Simulation summary

| crystal | symmetry | system | method | remark | result |
|---|---|---|---|---|---|
| BiNTi₆ | No. 166 | - | DFT (r2SCAN) | - | elastic constant (C11) 243 GPa; elastic constant (C12) 89.9 GPa; elastic constant (C13) 88.3 GPa; elastic constant (C33) 202 GPa; elastic constant (C44) 71.7 GPa; elastic constant (C14) 1.0 GPa |
| Pt2Ni | I4/mmm | - | HSEsol | - | density of states within about 0.2 eV of the Fermi level 0.366 states/eV per atom; spin polarisation near the Fermi level -23.04 %; largest spin moment on one atom 1.282 μB |
| Sc₃Se | No. 63 | - | DFT (r2SCAN) | - | elastic constant (C44) 35.3 GPa; elastic constant (C55) 77.7 GPa; elastic constant (C66) 47.2 GPa |
| KO₆Sb₂Ta | No. 164 | - | DFT (r2SCAN) | - | formation energy -2.02 eV/atom |
| lanthanum phosphate | No. 63 | 600 K | DFT (r2SCAN) | - | lattice thermal conductivity 3.6 W/(m K); isotopically pure lattice thermal conductivity 3.6 W/(m K); lattice thermal conductivity in 100 nm grains 3.1 W/(m K); lattice thermal diffusivity 1.4 mm²/s; isochoric heat capacity 2.59 MJ/(m³ K); heat capacity weighted anharmonic linewidth percent of frequency 3.9 |
| Ga₄Pd₇Y₃ | No. 12 | - | DFT (r2SCAN) | - | elastic constant (C46) 4.1 GPa |
| BaInPt₂ | No. 166 | - | DFT (r2SCAN) | - | colour CIELAB (L*) 76; colour CIELAB (a*) -1; colour CIELAB (b*) 11; colour CIELAB (C*) 11 |
| CoRhGaAl | F-43m | - | DFT (r2SCAN) | - | plasma frequency 4.69 eV; rms Fermi velocity 6.55 ×10⁵ m/s; resistivity times mean free path 15.5 ×10⁻¹⁶ Ω m² |
| Ag₂KSbSe₄ | No. 121 | neutral V_Ag defect, 32 atoms per supercell | DFT (r2SCAN) | doubtful: a missing or small moment may come from starting with too little spin, or none | calculated gap between filled and empty levels 0.000 eV |
| Ge₂HoRh₂ | No. 139 | - | DFT (r2SCAN) | - | electrons per atom (filled shells, Ge 4p) 2.8; band centre from the Fermi level (filled shells, Ge 4p) -4.06 eV |
| tristrontium diantimonide | No. 122 | - | r²SCAN+rVV10 | - | calculated band gap with spin-orbit coupling 0.21 eV |
| ordered Sr₀.₅Ca₀.₅O | No. 123 | hole-type charge carriers | r²SCAN with spin–orbit coupling | - | Seebeck coefficient at 300 K (doping 1e+18 per cm³) 686 μV/K; Seebeck coefficient at 300 K (doping 1e+19 per cm³) 489 μV/K; Seebeck coefficient at 300 K (doping 1e+20 per cm³) 303 μV/K; Seebeck coefficient at 300 K (doping 1e+21 per cm³) 155 μV/K |
| Au2Mo2O7 | P-1 | - | SevenNet-0 (machine-learned potential) | without LO-TO splitting | highest zone-center phonon frequency 939 cm-1 |
| NiSbTe | No. 14 | - | DFT (r2SCAN) | - | states at the Fermi level per eV per atom of its element (Ni 3d) 0.67; states at the Fermi level per eV per atom of its element (Sb 5s) 0.097; states at the Fermi level per eV per atom of its element (Sb 5p) 0.38; states at the Fermi level per eV per atom of its element (Te 5s) 0.047; states at the Fermi level per eV per atom of its element (Te 5p) 0.40 |
| CoIr₃Si₄Zr₂ | No. 115 | - | DFT (r2SCAN) | - | electrons per atom (filled shells, Zr 4d) 3.0; band centre from the Fermi level (filled shells, Zr 4d) -2.39 eV; electrons per atom (filled shells, Co 3d) 8.0; band centre from the Fermi level (filled shells, Co 3d) -1.76 eV; electrons per atom (filled shells, Ir 5d) 8.1; band centre from the Fermi level (filled shells, Ir 5d) -3.69 eV |
| Ag₄PtY₅ | No. 123 | - | DFT (r2SCAN) | - | elastic constant (C11) 119 GPa; elastic constant (C12) 60.1 GPa; elastic constant (C13) 61.4 GPa; elastic constant (C33) 112 GPa; elastic constant (C44) 33.4 GPa; elastic constant (C66) 33.3 GPa |